DFT results

## FeCo₄ [I4/m, no. 87]
r2SCAN results
unit cell volume (Z = 2): 110.1 Å³

## GaBNP [R3m, no. 160]
PBE+D3 results
unit cell volume (hexagonal axes, 12 atoms): 144.7 Å³

## Cd₄Be₃S₆Se [R3m, no. 160]
PBEsol results
unit cell volume (hexagonal axes): 857.8 Å³
number of atoms in the cell: 42
volume per atom: 20.42 Å³

## PtPdNi5 [Imm2]
PBEsol results
unit cell volume (Z = 2): 165.3 Å³

## Li2GaF5 [P4/mmm]
PBEsol+D3(BJ) results
unit cell volume (Z = 1): 108.0 Å³

## SrPd₂ZnAl [I-4m2, no. 119]
HSE06 results
unit cell volume (Z = 2): 203.5 Å³

## Lu2GaAlO6 [R3]
r2SCAN results
unit cell volume (hexagonal axes): 318.0 Å³
number of formula units Z: 3
volume per atom: 10.60 Å³

## Hg₃MgS₄ [P-43m, no. 215]
PBEsol results
unit cell volume (8 atoms): 196.9 Å³
volume per atom: 24.61 Å³